{"formula": "Sc6Cu2Ga", "sg": "Immm", "xc": "r²SCAN", "volume magnetization μ_0M [T]": 0.024, "spin polarisation at the Fermi level [%]": -7}
{"formula": "LuZnSn₂", "sg": "P4/nmm, tetragonal", "xc": "HISS", "atomic volume [Å³/atom]": 22}
{"formula": "Mg4La", "sg": "I4/m", "xc": "PET-MAD-S 1.6 (machine-learned potential)", "lowest zone-center optical phonon frequency (negative if imaginary) [cm-1]": 78.32}
{"formula": "Sr₂AgIn₃", "sg": "Cm, monoclinic", "xc": "r²SCAN", "Re(ε) at 633 nm": -3.0, "imaginary part of the relative permittivity at 633 nm": 25}
{"formula": "antifluorite dirubidium oxide(331)", "sg": "Fm3̄m, cubic", "xc": "r²SCAN", "surface energy [J m-2]": 0.3}
{"formula": "ScPd₆Zn₅", "sg": "Cmmm, orthorhombic", "xc": "r²SCAN", "shortest Pd–Zn distance [angstrom]": 2.63, "shortest Sc–Pd distance [angstrom]": 2.71}
{"formula": "Na₅Os₃O₁₂", "sg": "P31m, trigonal", "xc": "r²SCAN", "per-atom electron population of the occupied Os(5d) states": 5.0, "Os 5d-band center vs. E_F (occupied states) [eV]": -5.59, "per-atom electron population of the occupied O(2p) states": 4.8, "O 2p-band center vs. E_F (occupied states) [eV]": -4.14}
{"formula": "MnRhSnO₆", "sg": "P4₂nm, tetragonal", "xc": "r²SCAN + spin-orbit coupling", "orbital magnetic moment of manganese with spins along c [Bohr magnetons]": -0.017, "orbital magnetic moment of rhodium with spins along c [Bohr magnetons]": 0.057, "orbital moment μ_L of Mn for spins parallel to the a axis [Bohr magnetons]": -0.016, "orbital moment μ_L of Rh for spins parallel to the a axis [Bohr magnetons]": 0.048}
{"formula": "Au4HgP10", "sg": "R3m", "xc": "r²SCAN", "lightness in the CIE L*a*b* color space": 66, "a* coordinate in CIELAB color space": 3, "b*": -5, "CIELAB chroma C*": 6}
{"formula": "Mg2AuGa3", "sg": "Pmm2", "xc": "r²SCAN", "elastic constant C44 [GPa]": 38.8, "elastic constant C55 [GPa]": 0.2, "elastic constant C66 [GPa]": 13.7}
{"formula": "Sr₂CdZnO₂Te₂", "sg": "P3m1, trigonal", "xc": "HSE06", "electron effective mass [m_0]": 0.23}
{"formula": "LiPb₂Br₄Cl", "sg": "C2/m, monoclinic", "xc": "HSE06", "calculated energy band gap [eV]": 3.7}
{"formula": "SmRuGe", "sg": "Pnma, orthorhombic", "xc": "r²SCAN", "elastic constant C11 [GPa]": 194, "elastic constant C12 [GPa]": 80.1, "elastic constant C13 [GPa]": 96.3, "elastic constant C22 [GPa]": 200, "elastic constant C23 [GPa]": 104, "elastic constant C33 [GPa]": 164}
{"formula": "Rb₃AlAs₂", "sg": "Ibam, orthorhombic", "xc": "r²SCAN+rVV10", "V_zz(Al) [×10²¹ V/m²]": -0.23, "η_Q(Al)": 0.85, "Al quadrupolar coupling constant C_Q (absolute value) [MHz]": 0.803, "frequency of the uppermost Al NQR line [MHz]": 0.217, "V_zz(As) [×10²¹ V/m²]": -9.94, "η_Q(As)": 0.08}
{"formula": "Ca₇CuZn₈O₁₆(210)", "sg": "P2₁, monoclinic", "xc": "r²SCAN", "remark": "may be polar", "surface energy [J m-2]": 1.1}
{"formula": "CaZrGeO₅", "sg": "P1̄, triclinic", "case": "neutral V_{Ge} defect, Ge-rich", "xc": "r²SCAN", "energy of formation [eV]": 9.4}